HfAgZn11 [C2/m]; r2SCAN; states at Fermi level with spin-orbit coupling: 0.20 per eV per atom
(H$_5$O$_2$)(BF$_4$) [P2$_1$/c, No. 14]; r2SCAN + spin-orbit coupling; valence spin splitting: 0.00 meV; valence spin splitting coefficient α: 0.00 eV Å; conduction spin splitting: 0.00 meV; conduction spin splitting coefficient α: 0.00 eV Å